Computed values

## Eu2VF8 (space group P-1)
r2SCAN+U results
atomic volume: 14.4 Å³ per atom

## Ta2PtS5 (space group Cmcm)
r2SCAN+rVV10 results
atomic volume: 20.6 Å³ per atom

## hexaindium heptasulfide (space group P21/m), conduction electrons
HSE06 with spin–orbit coupling results
max. power factor/τ (T = 300 K): 6.3 ×10¹⁰ W/(m K² s)
max. power factor/τ (T = 600 K): 18 ×10¹⁰ W/(m K² s)
max. power factor/τ (T = 900 K): 30 ×10¹⁰ W/(m K² s)

## ZnAgCa (space group Pnma), (201) surface
r²SCAN results
specific surface energy: 0.83 J/m²

## NpSc2Rb3S6 (space group C2/m)
r2SCAN+rVV10 shifted to the HSE06 gap results
zero-frequency electronic refractive index: 2.29
ε_∞: 5.25
index of refraction at 589 nm: 2.63
long-wavelength Δn: 0.276
birefringence Δn at 589 nm: 0.685
threshold energy for direct absorption of 1 per micrometer: 1.82 eV

## Ga2Mg2SeS4 (space group P-3m1), F_Se center, in the growth that favours it most
r2SCAN+rVV10 with HSE06 band edges results
defect formation energy at mid-gap: 0.51 eV

## ZrY5 (space group Amm2)
r²SCAN results
B_0: 46 GPa

## RuFe3Hf2 (space group P63/mmc)
r²SCAN results
plasma frequency: 2.86 eV
root-mean-square Fermi velocity: 3.06 ×10⁵ m/s
electrical resistivity times electron MFP: 19.6 ×10⁻¹⁶ Ω m²
minimum plasma frequency: 2.42 eV
maximum plasma energy ħω_p: 3.57 eV
best-axis ρλ: 12.6 ×10⁻¹⁶ Ω m²

## cubic aluminum arsenide
r²SCAN results
theoretical density: 3.70 g/cm³
energy relative to competing phases: -626 meV/atom
cohesive energy per atom: 3.86 eV atom⁻¹
experiment: density 3.73 g/cm³ (300 K), cohesive energy 774 kJ/mol (zincblende, 298 K, atomization enthalpy from thermochemical data)

## SnPb3Se3Te (space group R3m)
r2SCAN+SOC results
average electron effective mass: 0.57 m_0

## C14H9Cl3N2OS (space group P-1)
HSE06 results
calculated min. direct gap: 4.07 eV
calculated SOC-corrected band gap: 4.06 eV

## RbSb2F7 (space group P21/c)
r2SCAN+rVV10 results
mean Rb on-site force constant: 44 N/m
mean Sb on-site force constant: 321 N/m
mean F on-site force constant: 105 N/m

## Au5Cu4Ta (space group P4/mmm)
r²SCAN results
plasma frequency: 6.18 eV
root-mean-square Fermi velocity: 7.78 ×10⁵ m/s
electrical resistivity times electron MFP: 10.6 ×10⁻¹⁶ Ω m²
minimum plasma frequency: 5.00 eV
maximum plasma energy ħω_p: 6.70 eV
best-axis ρλ: 8.95 ×10⁻¹⁶ Ω m²

## K6MgS4 (space group P63mc)
r2SCAN+rVV10 results
ΔH_f: -1.42 eV atom⁻¹

## Ti2Nb2In (space group I4/mmm)
r²SCAN results
atomic volume: 18.3 Å³ per atom

## CoRh3Fe2Ga2 (space group Fmmm)
r2SCAN+rVV10 results
N(E) within ~0.4 eV of E_F: 0.447 states/eV per atom
spin polarisation of the electronic states near the Fermi level: -13.82 %
largest atomic spin magnetic moment: 3.322 μ_B
ΔH_mix relative to Co2FeGa (P4/mmm) and Rh2FeGa (P4/mmm): 15.67 meV/atom